DFT results

## cubic CdSe [F$\bar{4}$3m, No. 216]
SevenNet-0 (machine-learned potential) results
unit-cell volume (Z = 4): 239.7 Å³

## palmierite-type Sr$_3$V$_2$O$_8$
DFT (r2SCAN) results
unit cell volume (hexagonal axes): 548.0 Å³
number of formula units Z: 3

## AsP [R$\bar{3}$m, No. 166]
r2SCAN+rVV10 results
unit-cell volume (hexagonal axes, 12 atoms): 244.7 Å³

## RbCuO2 [Cmcm]
r2SCAN+U results
volume of the conventional unit cell: 310.6 Å³
number of atoms in the cell: 16

## La$_2$Ir$_3$Al$_5$ [Ibam, No. 72]
DFT (r2SCAN) results
unit cell volume (40 atoms): 764.4 Å³

## WHfSe4 [P3m1]
rVV10 results
unit cell volume: 142.4 Å³
number of formula units Z: 1
volume per atom: 23.73 Å³

## Ti4W2NbMoSi8 [Amm2]
vdW-DF-C09 results
volume of the conventional unit cell (Z = 2): 471.9 Å³

## Sr4Zn3HgO8 [R-3m]
DFT (PBEsol) results
unit-cell volume (hexagonal axes, 48 atoms): 911.6 Å³

## TiTaNi$_4$ [P4/mmm, No. 123]
DFT (r2SCAN) results
unit cell volume (6 atoms): 75.42 Å³
volume per atom: 12.57 Å³

## ZnAs [Pbca, No. 61]
hybrid DFT (HSE06) results
unit cell volume: 315.2 Å³
number of atoms in the cell: 16

## SnGeTe$_2$ [Fd$\bar{3}$m, No. 227]
DFT (LDA) results
volume of the unit cell (64 atoms): 1786 Å³

## Cd$_2$ZnTe$_3$ [P6$_3$mc, No. 186]
DFT (PBE) results
volume of the unit cell: 407.9 Å³
number of atoms in the cell: 12

## Ag$_5$InF$_8$ [I$\bar{4}$, No. 82]
DFT (r2SCAN) results
volume of the conventional unit cell (28 atoms): 369.0 Å³

## MgSn$_2$GeO$_4$ [Cm, No. 8]
rev-vdW-DF2 results
cell volume: 244.3 Å³
number of atoms in the cell: 16
volume per atom: 15.27 Å³

## YCo2Mg3 [P6/mmm]
DFT (PBEsol) results
volume of the unit cell (Z = 1): 107.9 Å³

## Ta$_2$NbN$_3$ [P$\bar{6}$, No. 174]
TPSS results
unit cell volume: 69.14 Å³
number of atoms in the cell: 6
volume per atom: 11.52 Å³